Simulation summary

crystal & symmetry & system & theory & remark & result \\
\hline
rhombohedral Hf$_5$Ti$_2$N$_3$ (hafnium titanium nitride) & R$\bar{3}$m & - & PBEsol+DMFT & - & γ$_{el}$ 17.23 mJ/(mol K²) \\
orthorhombic La$_2$GaSe (lanthanum gallium selenide) & Cmcm & - & r2SCAN+rVV10 & - & convex hull distance ΔE$_{hull}$ 32 meV atom⁻¹; E$_{coh}$ 5.02 eV/atom; density of states at the Fermi level 0.56 per eV per atom; unrenormalised electronic heat capacity coefficient 5.28 mJ/(mol K²); density ρ 6.25 g/cm³ \\
Ba2CuUO6 & I4/m & - & r2SCAN meta-GGA & - & C$_v$(50 K) 57 J/(mol K); C$_v$(100 K) 118 J/(mol K); C$_v$(200 K) 184 J/(mol K); C$_v$(298 K) 212 J/(mol K); C$_v$(600 K) 238 J/(mol K); C$_v$(1000 K) 245 J/(mol K) \\
triclinic Mg-Ag-Au compound Mg$_2$Ag$_2$Au$_5$ & P$\bar{1}$ & - & r2SCAN meta-GGA & - & convex hull distance ΔE$_{hull}$ 44 meV atom⁻¹; E$_{coh}$ 3.22 eV/atom; density of states at the Fermi level 0.26 per eV per atom; unrenormalised electronic heat capacity coefficient 5.58 mJ/(mol K²); density ρ 13.25 g/cm³; E$_{form}$ (SOC) -0.303 eV/atom \\
tetragonal Ni$_5$GaSe$_2$ (nickel gallium selenide) & I4/mmm & (001) in-plane biaxial strain of -3%, no out-of-plane cell relaxation & PBEsol+DMFT & - & γ$_{el}$ 11.472 mJ/(mol K²) \\
rhombohedral Rb$_3$CO$_3$F & R$\bar{3}$c & - & r2SCAN+rVV10, harmonic, at constant volume & - & harmonic heat capacity at 298 K by r2SCAN 156.0 J/(mol K) \\
cubic Mg-Ti-Ni compound MgTiNi$_4$ & F$\bar{4}$3m & - & r2SCAN meta-GGA & - & convex hull distance ΔE$_{hull}$ 71 meV atom⁻¹; E$_{coh}$ 4.46 eV/atom; density of states at the Fermi level 0.57 per eV per atom; unrenormalised electronic heat capacity coefficient 8.10 mJ/(mol K²); density ρ 6.87 g/cm³ \\
tetragonal Mn-Ir compound MnIr$_3$ & P4/mmm & (110) in-plane biaxial strain of +0.75% & PBEsol+DMFT & not the ground state & γ$_{el}$ 25.896 mJ/(mol K²) \\